Formula & Symmetry & Theory & Result \\
\hline
TlCu2Br2Cl & Cmcm & r2SCAN+rVV10 & Bader partial charge averaged over Tl sites 0.73 e; Bader partial charge averaged over Cu sites 0.53 e; Bader partial charge averaged over Br sites -0.56 e; Bader partial charge averaged over Cl sites -0.65 e \\
chalcopyrite GaAs$_{0.5}$P$_{0.5}$ & I$\bar{4}$2d & r²SCAN & Bader partial charge averaged over Ga sites 0.84 e; Bader partial charge averaged over As sites -0.77 e; Bader partial charge averaged over P sites -0.90 e \\
Er$_3$Ru$_4$Si$_{12}$ & Cmce & r²SCAN & Bader partial charge averaged over Er sites 1.67 e; Bader partial charge averaged over Ru sites -1.16 e; Bader partial charge averaged over Si sites -0.03 e \\
Sr$_2$Rh$_4$IrSb$_3$ & P$\bar{4}$m2 & r²SCAN & Bader partial charge averaged over Sr sites 1.42 e; Bader partial charge averaged over Rh sites -0.64 e; Bader partial charge averaged over Ir sites -0.56 e; Bader partial charge averaged over Sb sites 0.10 e \\